At the r2SCAN+rVV10 level, LiGaTeS in I212121 shows a lattice contribution to the thermal conductivity at 300 K, maximized over direction (Boltzmann equation, r2SCAN functional) of 5.71 W/m·K.
According to r²SCAN, forsterite (Mg$_{2}$SiO$_{4}$) (temperature: 300) has a lattice contribution to the thermal conductivity at 300 K, maximized over direction (Boltzmann equation, r2SCAN functional) of 13.97 W/m·K, a directionally averaged lattice thermal conductivity κ$_{l}$ at 300 K for a monoisotopic composition (Peierls–Boltzmann equation, r2SCAN) of 11.07 W/m·K, a 4-phonon to total scattering rate ratio for heat-carrying modes (phonon BTE, r2SCAN, 300 K) of 4.1 %, a Λ$_{50}$ at 300 K (phonon BTE, r2SCAN) of 30.0 nm, a lattice thermal conductivity along the a axis at 300 K from the Boltzmann transport equation with r2SCAN of 6.54 W/m·K and a b-axis lattice thermal conductivity at 300 K from the Boltzmann transport equation with r2SCAN of 12.09 W/m·K. When it is measured, the thermal conductivity is 3.3 W/(m K) (forsterite, ceramic).
According to r2SCAN+rVV10, ErOBr in P4/nmm has a lattice contribution to the thermal conductivity at 300 K, maximized over direction (Boltzmann equation, r2SCAN functional) of 9.58 W/m·K.
According to r²SCAN, tetragonal LiBe$_{2}$AlSe$_{4}$ in I$\bar{4}$, no. 82 (temperature: 300) has a lattice contribution to the thermal conductivity at 300 K, maximized over direction (Boltzmann equation, r2SCAN functional) of 25.10 W/m·K, a directionally averaged lattice thermal conductivity κ$_{l}$ at 300 K for a monoisotopic composition (Peierls–Boltzmann equation, r2SCAN) of 27.90 W/m·K, a 4-phonon to total scattering rate ratio for heat-carrying modes (phonon BTE, r2SCAN, 300 K) of 7.1 %, a Λ$_{50}$ at 300 K (phonon BTE, r2SCAN) of 165.9 nm, a lattice thermal conductivity along the a axis at 300 K from the Boltzmann transport equation with r2SCAN of 25.10 W/m·K and a b-axis lattice thermal conductivity at 300 K from the Boltzmann transport equation with r2SCAN of 25.10 W/m·K.
According to r²SCAN, orthorhombic Al$_{4}$CO$_{4}$ in Cmc2$_{1}$, no. 36 (temperature: 300, grain: 55) has a lattice contribution to the thermal conductivity at 300 K, maximized over direction (Boltzmann equation, r2SCAN functional) of 59.78 W/m·K, a directionally averaged lattice thermal conductivity κ$_{l}$ at 300 K for a monoisotopic composition (Peierls–Boltzmann equation, r2SCAN) of 47.80 W/m·K, a 4-phonon to total scattering rate ratio for heat-carrying modes (phonon BTE, r2SCAN, 300 K) of 3.2 %, a Λ$_{50}$ at 300 K (phonon BTE, r2SCAN) of 199.6 nm, a lattice thermal conductivity along the a axis at 300 K from the Boltzmann transport equation with r2SCAN of 59.78 W/m·K and a b-axis lattice thermal conductivity at 300 K from the Boltzmann transport equation with r2SCAN of 37.08 W/m·K.
According to r²SCAN, AgZn3GaS5 in P1 has a lattice contribution to the thermal conductivity at 300 K, maximized over direction (Boltzmann equation, r2SCAN functional) of 5.37 W/m·K.
At the r²SCAN level, LiAgCdSnSe4 in I-4 (temperature: 300) shows a lattice contribution to the thermal conductivity at 300 K, maximized over direction (Boltzmann equation, r2SCAN functional) of 1.66 W/m·K, a directionally averaged lattice thermal conductivity κ$_{l}$ at 300 K for a monoisotopic composition (Peierls–Boltzmann equation, r2SCAN) of 1.49 W/m·K, a 4ph share of heat-carrying phonon scattering at T = 300 K in r2SCAN of 31 %, a Λ$_{50}$ at 300 K (phonon BTE, r2SCAN) of 51.7 nm, a lattice thermal conductivity along the a axis at 300 K from the Boltzmann transport equation with r2SCAN of 1.66 W/m·K and a b-axis lattice thermal conductivity at 300 K from the Boltzmann transport equation with r2SCAN of 1.66 W/m·K.
At the r²SCAN level, tetragonal K$_{4}$Mg$_{3}$ZnAs$_{4}$ in P$\bar{4}$2m, no. 111 (temperature: 300) shows a lattice contribution to the thermal conductivity at 300 K, maximized over direction (Boltzmann equation, r2SCAN functional) of 3.46 W/m·K, a directionally averaged lattice thermal conductivity κ$_{l}$ at 300 K for a monoisotopic composition (Peierls–Boltzmann equation, r2SCAN) of 2.77 W/m·K, a 4-phonon to total scattering rate ratio for heat-carrying modes (phonon BTE, r2SCAN, 300 K) of 10.0 %, a Λ$_{50}$ at 300 K (phonon BTE, r2SCAN) of 21.0 nm, a lattice thermal conductivity along the a axis at 300 K from the Boltzmann transport equation with r2SCAN of 3.46 W/m·K and a b-axis lattice thermal conductivity at 300 K from the Boltzmann transport equation with r2SCAN of 3.46 W/m·K.
According to r²SCAN, chalcopyrite-type LiPN$_{2}$ has a lattice contribution to the thermal conductivity at 300 K, maximized over direction (Boltzmann equation, r2SCAN functional) of 46.88 W/m·K.
According to r²SCAN, Mg2CdZnSe4 in I-42m has a lattice contribution to the thermal conductivity at 300 K, maximized over direction (Boltzmann equation, r2SCAN functional) of 8.12 W/m·K and a lattice thermal conductivity enhancement on isotopic purification at 300 K (r2SCAN) of 3.91 %.
According to r²SCAN, monazite-type LaVO$_{4}$ (temperature: 300) has a lattice contribution to the thermal conductivity at 300 K, maximized over direction (Boltzmann equation, r2SCAN functional) of 2.55 W/m·K, a directionally averaged lattice thermal conductivity κ$_{l}$ at 300 K for a monoisotopic composition (Peierls–Boltzmann equation, r2SCAN) of 2.21 W/m·K, a 4-phonon to total scattering rate ratio for heat-carrying modes (phonon BTE, r2SCAN, 300 K) of 8.4 %, a Λ$_{50}$ at 300 K (phonon BTE, r2SCAN) of 10.7 nm, a lattice thermal conductivity along the a axis at 300 K from the Boltzmann transport equation with r2SCAN of 1.94 W/m·K and a b-axis lattice thermal conductivity at 300 K from the Boltzmann transport equation with r2SCAN of 2.14 W/m·K.
At the r2SCAN+rVV10 level, hexagonal Ga$_{3}$Mo$_{2}$S$_{7}$ in P$\bar{6}$, no. 174 (temperature: 300) shows a lattice contribution to the thermal conductivity at 300 K, maximized over direction (Boltzmann equation, r2SCAN functional) of 48.60 W/m·K, a directionally averaged lattice thermal conductivity κ$_{l}$ at 300 K for a monoisotopic composition (Peierls–Boltzmann equation, r2SCAN) of 36.12 W/m·K, a 4-phonon to total scattering rate ratio for heat-carrying modes (phonon BTE, r2SCAN, 300 K) of 6.0 %, a Λ$_{50}$ at 300 K (phonon BTE, r2SCAN) of 135.0 nm, a lattice thermal conductivity along the a axis at 300 K from the Boltzmann transport equation with r2SCAN of 48.60 W/m·K and a b-axis lattice thermal conductivity at 300 K from the Boltzmann transport equation with r2SCAN of 48.60 W/m·K.
According to r2SCAN+rVV10, rhombohedral Au$_{3}$AsS$_{3}$ in R3c, no. 161 (temperature: 300) has a lattice contribution to the thermal conductivity at 300 K, maximized over direction (Boltzmann equation, r2SCAN functional) of 1.01 W/m·K, a directionally averaged lattice thermal conductivity κ$_{l}$ at 300 K for a monoisotopic composition (Peierls–Boltzmann equation, r2SCAN) of 0.89 W/m·K, a 4-phonon to total scattering rate ratio for heat-carrying modes (phonon BTE, r2SCAN, 300 K) of 34.4 %, a Λ$_{50}$ at 300 K (phonon BTE, r2SCAN) of 6.7 nm, a lattice thermal conductivity along the a axis at 300 K from the Boltzmann transport equation with r2SCAN of 0.83 W/m·K and a b-axis lattice thermal conductivity at 300 K from the Boltzmann transport equation with r2SCAN of 0.83 W/m·K.
At the r2SCAN+rVV10 level, tetragonal CdIn$_{2}$GeAs$_{4}$ in I$\bar{4}$2m, no. 121 shows a lattice contribution to the thermal conductivity at 300 K, maximized over direction (Boltzmann equation, r2SCAN functional) of 10.00 W/m·K.
At the r²SCAN level, monoclinic PtSnO$_{4}$ in P2/m, no. 10 (temperature: 300) shows a lattice contribution to the thermal conductivity at 300 K, maximized over direction (Boltzmann equation, r2SCAN functional) of 76.19 W/m·K, a directionally averaged lattice thermal conductivity κ$_{l}$ at 300 K for a monoisotopic composition (Peierls–Boltzmann equation, r2SCAN) of 37.28 W/m·K, a 4-phonon to total scattering rate ratio for heat-carrying modes (phonon BTE, r2SCAN, 300 K) of 4.0 %, a Λ$_{50}$ at 300 K (phonon BTE, r2SCAN) of 81.6 nm, a lattice thermal conductivity along the a axis at 300 K from the Boltzmann transport equation with r2SCAN of 27.12 W/m·K and a b-axis lattice thermal conductivity at 300 K from the Boltzmann transport equation with r2SCAN of 76.19 W/m·K.
At the r²SCAN level, tetragonal BeB$_{2}$O$_{4}$ in I$\bar{4}$, no. 82 (temperature: 300) shows a lattice contribution to the thermal conductivity at 300 K, maximized over direction (Boltzmann equation, r2SCAN functional) of 175.13 W/m·K, a directionally averaged lattice thermal conductivity κ$_{l}$ at 300 K for a monoisotopic composition (Peierls–Boltzmann equation, r2SCAN) of 152.59 W/m·K, a 4-phonon to total scattering rate ratio for heat-carrying modes (phonon BTE, r2SCAN, 300 K) of 1.4 %, a Λ$_{50}$ at 300 K (phonon BTE, r2SCAN) of 140.0 nm, a lattice thermal conductivity along the a axis at 300 K from the Boltzmann transport equation with r2SCAN of 133.72 W/m·K and a b-axis lattice thermal conductivity at 300 K from the Boltzmann transport equation with r2SCAN of 133.72 W/m·K.
At the r2SCAN+rVV10 level, orthorhombic Y$_{2}$TeSe$_{2}$ in Immm, no. 71 shows a lattice contribution to the thermal conductivity at 300 K, maximized over direction (Boltzmann equation, r2SCAN functional) of 5.91 W/m·K.